Calculated properties

ZnTe(100) grown on cubic CdS(100), coincidence cell 2; r²SCAN+rVV10 with HSE06 band edges (remark: this method missed its lab check); conduction offset (film less substrate) 1.27 eV
ZnO(101̄0) grown on 6H SiC(0001)B; HSE06 hybrid DFT (remark: this method missed its lab check); conduction offset (film less substrate) -3.06 eV
SrMg₂Bi₂(0001) grown on MgGeAs₂(110); r²SCAN+rVV10 with HSE06 band edges; conduction offset (film less substrate) -0.21 eV
AlP(100) grown on cubic ZnS(100), coincidence cell 2; r²SCAN+rVV10 with dielectric-dependent hybrid r²SCAN band edges (remark: this method missed its lab check); conduction offset (film less substrate) -0.96 eV
LaAsTe(001) grown on OsSb₂(010); r²SCAN+rVV10 with HSE06 band edges; conduction offset (film less substrate) -0.07 eV
GaSb(100) grown on InP(100), coincidence cell 2; r²SCAN+rVV10 with dielectric-dependent hybrid r²SCAN band edges (remark: this method missed its lab check); conduction offset (film less substrate) 0.10 eV
AlAs(110) grown on AlP(110); r²SCAN+rVV10 with HSE06 band edges (remark: this method missed its lab check); conduction offset (film less substrate) 0.43 eV